Simulation summary

With DFT (PBEsol), we obtain for the Mg-Cu-Ni-Al compound MgCuNiAl (F4̄3m, no. 216) a unit-cell volume (16 atoms) of 209.5 Å³ and a volume per atom of 13.09 Å³.
Calculations on the Zr-Au compound ZrAu₄ (I4/m, no. 87) with EAM (force field) yield a unit-cell volume of 187.8 Å³, a number of formula units Z of 2 and a volume per atom of 18.78 Å³.